Computed values

HSE gives Hf2CuAg [Cmm2] a volume of the unit cell of 147.0 Å³, a number of atoms in the cell of 8 and a volume per atom of 18.38 Å³.
r²SCAN gives La8IrGa2 [C2/m] a volume of the unit cell of 667.5 Å³, a number of atoms in the cell of 22 and a volume per atom of 30.34 Å³.
r²SCAN predicts that Ag2V2O7 [C2/m] has a volume of the unit cell of 301.6 Å³, a number of formula units Z of 2 and a volume per atom of 13.71 Å³.
PET-OMat-S (machine-learned potential) predicts that SrAu2ZnGa [I-4m2] has a volume of the unit cell (10 atoms) of 222.8 Å³ and a volume per atom of 22.28 Å³.